Calculated properties

When UPu6O12 (space group R-3) is calculated with r²SCAN+U, the nearest neighbours (U–O) is 2.17 Å and the nearest neighbours (Pu–O) is 2.29 Å.